We ran r²SCAN on Ca3SnSe4 (P4/mmm) (-2.4% (001) biaxial strain, out-of-plane dimension fixed) and found that its strain energy per atom is 14.58 meV atom⁻¹ and its average in-plane stress (σxx + σyy)/2 (tensile > 0) is -3.924 GPa.
We ran r²SCAN on Cr2Rh6Ir (C2/m) and found that its mean Cr Bader volume is 9.6 Å³, its mean Rh Bader volume is 14.6 Å³ and its mean Ir Bader volume is 16.3 Å³.
We ran r²SCAN on Zn2(TeO3)F2 (Pnma) (temperature: 300 K) and found that its median heat-carrier MFP is 18 nm, its median group velocity vg of the heat carriers is 2.4 km s⁻¹ and its τ_median of heat-conducting phonons is 6.9 ps.
We ran r²SCAN on Fe2P3Se (Pm) and found that its zz component of the Se electric-field-gradient tensor in its principal axis system is -14.4 ×10²¹ V/m² and its asymmetry parameter of the electric field gradient at Se is 0.05.
When CuGa5S8 (P-42m) is calculated with r²SCAN+SOC, the Seebeck coefficient α at 900 K without doping is -636 uV/K.
We ran MACE-MPA-0 (machine-learned potential) on a (110) slab of MnAl4 (I4/m) (t_film = 13.2 Å) and found that its surface energy per unit area is 1.35 J/m².
We ran r²SCAN shifted to the HSE06 gap on kyawthuite (bismuth antimonate) (C2/c) and found that its zero-frequency electronic refractive index is 2.14, its high-frequency dielectric constant is 4.57, its real refractive index (589 nm) is 2.19, its static electronic birefringence is 0.070, its birefringence Δn at 589 nm is 0.076 and its Abbe number Vd is 29.
When Ta3Fe8Pt (R3m) is calculated with r²SCAN, the E_form is -0.15 eV/atom.
We ran r²SCAN+rVV10 on amorphous Si95Al5 oxide (remark: a learned potential made the glass; the cells have voids) and found that its mass density is 2.24 g/cm^3.
When ordered Hg0.5Zn0.5BeTe2 (I-4) is calculated with HSE06, the hole Fermi surface complexity factor (HSE06) is 0.9, the smallest eigenvalue of the HSE06 hole effective mass tensor is 0.43 m_0, the HSE06 hole effective mass along the heaviest direction is 0.46 m_0, the min[E_VB1(k) − E_VB2(k)] for the top two valence bands near the VBM (HSE06) is 0.04 eV, the assured valence-band Fermi surface complexity factor Nv*K* from HSE06 is 0.9 and the assured hole DOS mass mdh calculated with the HSE06 hybrid functional is 0.42 m_0.
We ran r²SCAN on Ca5Rh2Au (I4/mcm) and found that its calculated band gap Eg is 0.00 eV.
We ran r²SCAN on ordered Hf0.5Zr4.5Sn (P4/mmm) and found that its bulk modulus B0 is 100 GPa.